Computed values

crystal & space group & method & remark & result \\
\hline
K3Na2InBr6 & C2/m & r2SCAN+rVV10 & - & cell volume (Z = 2) 767.0 Å³ \\
Au$_3$Cu & Pm$\bar{3}$m & MS2 & - & cell volume 63.31 Å³; number of formula units Z 1 \\
disodium acetylide & P$\bar{6}$m2 & PBEsol & - & cell volume (2 atoms) 25.48 Å³; volume per atom 12.74 Å³ \\
Hf$_6$InSn & P4/mmm & r²SCAN & - & cell volume 172.2 Å³; number of atoms in the cell 8; volume per atom 21.52 Å³ \\
Rb2HgCdBr6 & Fm-3m & r2SCAN+rVV10 & - & cell volume (40 atoms) 1326 Å³ \\
Ag2CuSnS4 & Fmm2 & HSEsol & - & cell volume (Z = 4) 685.8 Å³ \\
Hf$_3$Nb$_3$Pd$_4$Al$_6$ & Amm2 & PBEsol & - & cell volume 550.4 Å³; number of atoms in the cell 32; volume per atom 17.20 Å³ \\
Cd$_3$AlB$_8$ & P6/mmm & LDA & - & cell volume 119.8 Å³; number of atoms in the cell 12; volume per atom 9.984 Å³ \\
fcc palladium & - & PBEsol & - & cell volume 58.39 Å³; number of atoms in the cell 4; volume per atom 14.60 Å³ \\
CoFe & Cmmm & PBEsol & - & cell volume (Z = 2) 44.15 Å³ \\
In$_3$AlAs$_2$Bi$_2$ & Cm & PET-OMat-S (machine-learned potential) & - & cell volume (16 atoms) 525.6 Å³ \\
YSc$_2$AlN$_4$ & P2/m & MACE-MPA-0 (machine-learned potential) & - & cell volume 93.08 Å³; number of formula units Z 1 \\
Ta$_5$V & P4/mmm & HSE06 & - & cell volume 104.0 Å³; number of formula units Z 1 \\
Sc$_4$FeTe & C2/c & PBEsol & - & cell volume 508.9 Å³; number of formula units Z 4 \\
carbon dioxide & C222$_1$ & PET-OMAD-S (machine-learned potential) & - & cell volume 189.5 Å³; number of atoms in the cell 24 \\
Cs3Bi2I6Cl3 & P-3m1 & r²SCAN & - & cell volume 608.9 Å³; number of formula units Z 1 \\
RhCo$_2$Pt$_2$ & C2/m & r²SCAN & - & cell volume (Z = 2) 135.4 Å³ \\
AlSI & P2$_1$/m & rev-vdW-DF2 & - & cell volume 178.9 Å³; number of formula units Z 2; volume per atom 29.82 Å³ \\
TiTaRuAl$_5$ & P4/mmm & PBEsol & - & cell volume (8 atoms) 121.2 Å³ \\
VCu$_4$Ru$_4$ & I4/mmm & r²SCAN & - & cell volume (Z = 2) 226.4 Å³; volume per atom 12.58 Å³ \\
elemental gallium & Cmce & PET-OMat-S (machine-learned potential) & - & cell volume 162.1 Å³; number of atoms in the cell 8 \\
scheelite calcium wolframate & - & r²SCAN & - & cell volume 311.7 Å³; number of formula units Z 4 \\
PtAg$_3$ & R$\bar{3}$m & r2SCAN+rVV10 & - & cell volume (hexagonal axes) 194.9 Å³; number of formula units Z 3; volume per atom 16.24 Å³ \\
Cu$_2$CoMnO$_4$ & I$\bar{4}$m2 & PET-OMat-S (machine-learned potential) & doubtful: it relaxed to a cell whose proportions differ from the given one's by over 8% & cell volume (Z = 2) 167.8 Å³; volume per atom 10.49 Å³ \\
Pb$_3$Se$_2$I$_2$ & C2/m & r²SCAN & - & cell volume (Z = 2) 523.4 Å³; volume per atom 37.39 Å³ \\
Ba$_4$PbP & P4/mmm & PBEsol & - & cell volume (6 atoms) 248.3 Å³ \\
strontium dihydroxide & Pnma & revTPSS & - & cell volume (20 atoms) 235.8 Å³ \\
Y$_3$IrSe$_2$ & Fddd & r²SCAN & - & cell volume 2349 Å³; number of atoms in the cell 96 \\
Li$_3$Ca$_2$SbO$_6$ & C2/m & r²SCAN & - & cell volume (24 atoms) 278.2 Å³ \\
LaScAl$_2$ & P4/mmm & r²SCAN & - & cell volume 93.04 Å³; number of formula units Z 1 \\
SrBi4S7 & Cm & r2SCAN+rVV10 & - & cell volume 633.1 Å³; number of formula units Z 2 \\
Pb$_3$CdRu$_4$O$_{14}$ & Pmna & r²SCAN & - & cell volume (44 atoms) 543.4 Å³ \\